First-principles data

YB3O6 (space group Ibam), H interstitial, Δμ at the growth limit of lowest defect ΔHf by r2SCAN with HSE06 band edges (remark: further charges may be stable) => energy of defect formation with the Fermi level at the gap centre 1.96 eV
ZnMg4O5 (space group C2/m), vacant O site, Wyckoff 4i, x = 0.4, y = 0, z = 0.1, growth conditions giving the defect its lowest formation energy by r2SCAN with HSE06 band edges (remark: further charges may be stable) => energy of defect formation with the Fermi level at the gap centre 2.40 eV
TiZrPb2O6 (space group P4mm), vacant Pb site, Δμ at the growth limit of lowest defect ΔHf by r2SCAN with HSE06 band edges (remark: further charges may be stable) => energy of defect formation with the Fermi level at the gap centre 0.43 eV
MoWS4 (space group Amm2), Re substituting for W, Δμ at the growth limit of lowest defect ΔHf by r2SCAN+rVV10 with HSE06 band edges => energy of defect formation with the Fermi level at the gap centre 0.68 eV